First-principles data

* Heusler TiMnCo2 in Fm-3m: r²SCAN (remark: doubtful) lowest zone-centre optic mode frequency (negative when imaginary) 228.8 cm^-1